Computed values

According to r²SCAN + spin-orbit coupling, AsPdTb [Pnma] (remark: The undoped crystal's own electrons and holes change the coefficient by 10 μV/K or more up to 10¹⁹ per cm³ at 300 K, up to 10²⁰ at 600 K and up to 10²⁰ at 900 K, and the second set's often at heavier doping and lower temperature too. Those values, of which some even have their sign reversed, hang on the overlap, and on giving electrons and holes the same relaxation time. r2SCAN can close a real gap. In the DFT code and without spin-orbit coupling, HSE06 gives these bands no gap) has an intrinsic carrier concentration n_i at room temperature of 7.5e+18 cm⁻³, an intrinsic carrier concentration n_i at T = 600 K of 3.4e+19 cm⁻³ and an intrinsic carrier concentration n_i at T = 900 K of 8e+19 cm⁻³.
At the HSE06 + spin-orbit coupling level, wurtzite CdO shows an intrinsic carrier concentration n_i at T = 600 K of 8.4e+14 cm⁻³ and an intrinsic carrier concentration n_i at T = 900 K of 6.1e+16 cm⁻³.